First-principles data

r2SCAN+rVV10 run on geikielite (MgTiO3) (space group R-3) finished: cell volume V (hexagonal axes) = 304.8 Å³, number of atoms in the cell = 30
SevenNet-0 (machine-learned potential) run on HfZr5Se6 (space group P-62m) finished: unit-cell volume = 279.5 Å³, number of atoms in the cell = 12
AM05 run on CaY2O4 (space group Fd-3m) finished: conventional cell volume (56 atoms) = 874.0 Å³
r2SCAN+U run on CoFe3(PO4)4 (space group Pm) finished: cell volume V (Z = 1) = 273.4 Å³, volume per atom = 11.39 Å³
r²SCAN run on Zr9C (space group P63/mmc) finished: unit cell volume = 434.6 Å³, number of atoms in the cell = 20
r2SCAN+rVV10 run on CsZnP (space group P63/mmc) finished: cell volume V (Z = 2) = 166.4 Å³
GGA-PBEsol run on Ga2AlP3 (space group I-4m2) finished: cell volume V (12 atoms) = 242.6 Å³
MS-PBEl run on SrPt2B2C (space group I4/mmm) finished: conventional cell volume = 161.0 Å³, number of formula units Z = 2
GGA-PBEsol run on BaSrHf2O6 (space group I-42m) finished: conventional cell volume = 280.7 Å³, number of formula units Z = 2
r²SCAN run on RhIr2SnB (space group P4/mbm) finished: volume of the unit cell = 142.7 Å³, number of atoms in the cell = 10, volume per atom = 14.27 Å³
HSE06+D3 run on MgVI4 (space group P2/m) finished: conventional cell volume = 205.3 Å³, number of formula units Z = 1, volume per atom = 34.22 Å³
HSE run on SrCaSi (space group Pnma) finished: volume of the unit cell (Z = 4) = 364.7 Å³, volume per atom = 30.39 Å³
r²SCAN run on Hf2GeAs (space group P63/mmc) finished: volume of the conventional unit cell = 161.0 Å³, number of formula units Z = 2
PET-OMat-S (machine-learned potential) run on Nb8Re (space group I4/mmm) finished: unit cell volume (Z = 2) = 321.4 Å³
r²SCAN run on RuPdGe (space group P4/nmm) finished: unit cell volume = 91.91 Å³, number of atoms in the cell = 6
r2SCAN+D3(BJ) run on SbPSe4 (space group P-1) finished: cell volume (Z = 2) = 334.3 Å³
r²SCAN run on Ru2AsP3 (space group Pm) finished: unit cell volume (6 atoms) = 90.84 Å³
r²SCAN run on Ti2TaN3 (space group P-3m1) finished: unit cell volume (6 atoms) = 59.28 Å³
GGA-PBEsol run on MnFe2Ni (space group P4mm) finished: conventional cell volume (4 atoms) = 44.26 Å³
GGA-PBE run on Sm2Co2In (space group Pbam) finished: volume of the unit cell (10 atoms) = 210.5 Å³
r²SCAN run on AgScCl4 (space group Cmmm) finished: unit cell volume = 301.0 Å³, number of formula units Z = 2
GGA-PBEsol run on ThTl2F6 (space group P-62m) finished: cell volume (Z = 1) = 154.4 Å³
r2SCAN+rVV10 run on BeSnSb2 (space group P-4m2) finished: cell volume = 112.1 Å³, number of atoms in the cell = 4
GGA-PBE run on rutile ZnF2 (space group P42/mnm) finished: volume of the unit cell = 72.82 Å³, number of atoms in the cell = 6
r²SCAN run on Sc6As2P3Se (space group C2/m) finished: unit cell volume = 470.4 Å³, number of atoms in the cell = 24
HSE run on La2Cu2O2SeS (space group P4mm) finished: volume of the unit cell (Z = 1) = 141.0 Å³
GGA-PBE run on In3AlP3As (space group Cm) finished: unit cell volume = 410.9 Å³, number of formula units Z = 2, volume per atom = 25.68 Å³
GGA-PBEsol run on HfTa2VSi4 (space group Pmm2) finished: conventional cell volume = 123.6 Å³, number of atoms in the cell = 8, volume per atom = 15.45 Å³
GGA-PBEsol run on Mg8CuAuO10 (space group P4/m) finished: unit-cell volume (20 atoms) = 195.4 Å³, volume per atom = 9.772 Å³
rev-vdW-DF2 run on NbCr2S6 (space group C2/m) finished: volume of the conventional unit cell = 318.2 Å³, number of atoms in the cell = 18
GGA-PBEsol run on Nb3N5 (space group Cmcm) finished: cell volume = 404.5 Å³, number of atoms in the cell = 32
PET-OMat-S (machine-learned potential) run on Ta4CN (space group P31m) finished: cell volume = 246.9 Å³, number of atoms in the cell = 18